Calculated properties

Task: estimate the DFT-r2SCAN result for PaNF (R-3m).
Answer: energy above hull 4 meV/atom, cohesive energy 6.86 eV/atom, density 10.06 g/cm³ and formation energy with spin-orbit coupling -2.857 eV/atom

Task: estimate the r²SCAN+U result for trigonal Np2NiK3O9 (P3m1).
Answer: energy above hull 78 meV/atom and density 6.25 g/cm³

Q: What does r²SCAN+rVV10 give for K2TcI6 (P21/c)?
A: The energy above hull is 0.0 meV/atom, the cohesive energy is 2.81 eV/atom, the density is 4.53 g/cm³ and the formation energy with spin-orbit coupling is -0.887 eV/atom.

Task: estimate the r²SCAN+rVV10 result for Rb3KPo2 (P-4m2).
Answer: energy above hull 24 meV/atom, cohesive energy 2.44 eV/atom, density 3.77 g/cm³ and formation energy with spin-orbit coupling -0.991 eV/atom

Task: estimate the r²SCAN+rVV10 result for (Br5)(AsF6) (C2/c).
Answer: energy above hull 30 meV/atom, cohesive energy 2.59 eV/atom and density 3.31 g/cm³

Task: estimate the DFT-r2SCAN result for cubic HfRb2TeO6 (Fm-3m).
Answer: energy above hull 14 meV/atom, cohesive energy 4.91 eV/atom, density 7.15 g/cm³ and formation energy with spin-orbit coupling -2.180 eV/atom

Task: estimate the DFT-r2SCAN result for orthorhombic Cr2BaH6 (Cmmm).
Answer: energy above hull 16 meV/atom, cohesive energy 2.84 eV/atom and density 3.88 g/cm³

Task: estimate the DFT-r2SCAN result for tetragonal tristrontium silicate (I4/mcm).
Answer: energy above hull 11 meV/atom, cohesive energy 5.91 eV/atom and density 4.83 g/cm³

Q: What does r²SCAN+rVV10 give for triclinic C13H13N3O2S (P-1)?
A: The energy above hull is 228 meV/atom, the cohesive energy is 4.93 eV/atom and the density is 1.49 g/cm³.

Q: What does DFT-r2SCAN give for orthorhombic lithium metathiogermanate (Cmc2_1)?
A: The energy above hull is 0.0 meV/atom, the cohesive energy is 3.68 eV/atom and the density is 2.47 g/cm³.

Q: What does r²SCAN+rVV10 give for rhombohedral ZrSc3Ag3Te8 (R-3m)?
A: The energy above hull is 64 meV/atom, the cohesive energy is 4.10 eV/atom, the density is 6.24 g/cm³ and the formation energy with spin-orbit coupling is -0.884 eV/atom.

Q: What does r²SCAN+U give for tetragonal PuMgLi2O4 (I-4m2)?
A: The energy above hull is 97 meV/atom and the density is 6.54 g/cm³.

Task: estimate the r²SCAN+U result for RbCeF4 (Pnma).
Answer: energy above hull 0.0 meV/atom and density 5.07 g/cm³

Q: What does r²SCAN+U give for Li4MnHfO6 (C2)?
A: The energy above hull is 31 meV/atom, the density is 5.36 g/cm³ and the formation energy with spin-orbit coupling is -2.608 eV/atom.

Task: estimate the r²SCAN+U result for monoclinic TaCoLaBaO6 (Cm).
Answer: energy above hull 30 meV/atom, density 7.67 g/cm³ and formation energy with spin-orbit coupling -3.084 eV/atom

Task: estimate the r²SCAN+rVV10 result for tetragonal Ba3SiS5 (I4/mcm).
Answer: energy above hull 21 meV/atom, cohesive energy 5.02 eV/atom and density 4.17 g/cm³
As measured, Ba3SiS5 (Pnma) has a density of 4.04 g/cm³ (X-ray diffraction).

Q: What does r²SCAN+rVV10 give for BaLaAgS3 (Cmcm)?
A: The energy above hull is 0.0 meV/atom, the cohesive energy is 5.10 eV/atom and the density is 5.14 g/cm³.

Task: estimate the DFT-r2SCAN result for LiBePO4 (R3).
Answer: energy above hull 0.0 meV/atom, cohesive energy 5.58 eV/atom and density 2.71 g/cm³

Q: What does r²SCAN+rVV10 give for monoclinic InSb3Te6 (P2_1/m)?
A: The energy above hull is 72 meV/atom, the cohesive energy is 2.73 eV/atom, the density is 6.06 g/cm³ and the formation energy with spin-orbit coupling is -0.123 eV/atom.

Q: What does DFT-r2SCAN give for orthorhombic Li2SbBS4 (Pmn2_1)?
A: The energy above hull is 58 meV/atom, the cohesive energy is 3.76 eV/atom, the density is 3.00 g/cm³ and the formation energy with spin-orbit coupling is -0.793 eV/atom.

Q: What does r²SCAN+U+rVV10 give for orthorhombic manganese tetrafluoride (Cmce)?
A: The energy above hull is 55 meV/atom and the density is 3.90 g/cm³.

Q: What does DFT-r2SCAN give for rhombohedral RaMg2As2O8 (R-3)?
A: The energy above hull is 0.0 meV/atom, the cohesive energy is 4.91 eV/atom, the density is 5.22 g/cm³ and the formation energy with spin-orbit coupling is -2.341 eV/atom.

Q: What does DFT-r2SCAN give for tetragonal Na3KH4 (I4/mmm)?
A: The energy above hull is 42 meV/atom, the cohesive energy is 1.93 eV/atom and the density is 1.44 g/cm³.

Q: What does r²SCAN+rVV10 give for monoclinic ThSe2I2 (C2/m)?
A: The energy above hull is 5 meV/atom, the cohesive energy is 4.26 eV/atom, the density is 5.65 g/cm³ and the formation energy with spin-orbit coupling is -1.322 eV/atom.

Task: estimate the DFT-r2SCAN result for Ba4MgAu (P-1).
Answer: energy above hull 46 meV/atom, cohesive energy 2.48 eV/atom, density 4.58 g/cm³ and formation energy with spin-orbit coupling -0.269 eV/atom

Task: estimate the DFT-r2SCAN result for trigonal Li2PdI6O18 (P3).
Answer: energy above hull 0.0 meV/atom, cohesive energy 2.99 eV/atom, density 4.95 g/cm³ and formation energy with spin-orbit coupling -0.534 eV/atom

Task: estimate the DFT-r2SCAN result for orthorhombic La4SrBaO8 (Pmc2_1).
Answer: energy above hull 24 meV/atom, cohesive energy 6.45 eV/atom and density 6.22 g/cm³

Task: estimate the r²SCAN+rVV10 result for orthorhombic HTeO3 (Pna2_1).
Answer: energy above hull 0.0 meV/atom, cohesive energy 3.77 eV/atom, density 5.15 g/cm³ and formation energy with spin-orbit coupling -1.075 eV/atom

Q: What does r²SCAN+rVV10 give for monoclinic TaCsPS6 (P2_1/c)?
A: The energy above hull is 0.0 meV/atom, the cohesive energy is 4.37 eV/atom, the density is 3.79 g/cm³ and the formation energy with spin-orbit coupling is -0.913 eV/atom.

Q: What does r²SCAN+U give for triclinic AgNiS2O8 (P-1)?
A: The energy above hull is 44 meV/atom and the density is 3.97 g/cm³.

Q: What does DFT-r2SCAN give for orthorhombic RuTl2RbF6 (Pmmn)?
A: The energy above hull is 45 meV/atom, the cohesive energy is 3.81 eV/atom, the density is 5.88 g/cm³ and the formation energy with spin-orbit coupling is -2.120 eV/atom.

Q: What does DFT-r2SCAN give for cubic PtCs2H6 (Fm-3m)?
A: The energy above hull is 0.0 meV/atom, the cohesive energy is 2.82 eV/atom, the density is 4.29 g/cm³ and the formation energy with spin-orbit coupling is -0.479 eV/atom.